Simulation summary

Cu15Nb2V3Se20 (space group P-42m, No. 111) by r²SCAN → calculated band gap 1.02 eV
barium cadmium tantalate (space group P-3m1, No. 164) by r²SCANh → calculated band gap 4.97 eV
Pd2CuSn2 (space group P-3m1, No. 164), fixed Pd2AgSn2 cell by r²SCAN → calculated band gap 0.00 eV
C11H15Cl2NO2 (space group P21) by HSE → calculated band gap 5.18 eV